Simulation summary

Within PBE, BaSr2Ti3O9 (barium strontium titanium oxide) (P4/mmm, No. 123) is found to have a unit cell volume (15 atoms) of 189.1 Å³.